DFT results

Li2PaNpO6 [R-3] by r2SCAN -> field gradient Vzz (Li) 0.26 ×10²¹ V/m², field gradient's asymmetry (Li) 0.00, quadrupole coupling size (Li) 0.248 MHz, highest NQR line (Li) 0.124 MHz, field gradient Vzz (O) 1.57 ×10²¹ V/m², field gradient's asymmetry (O) 0.14
Rb1 Sb2 [C2/m], at 600 K by r2SCAN+rVV10 -> lattice thermal conductivity within one 100 nm grain (a) 0.27 W/(m K), lattice thermal conductivity within one 100 nm grain (b) 0.56 W/(m K), lattice thermal conductivity within one 100 nm grain (c) 0.30 W/(m K)
N4 Na3 O12 Tl1 [R32] by r2SCAN with spin–orbit coupling -> r2SCAN gap with the coupling 3.51 eV
B1 Mg1 Pd3 [R-3c] by r2SCAN -> formation energy -0.5 eV/atom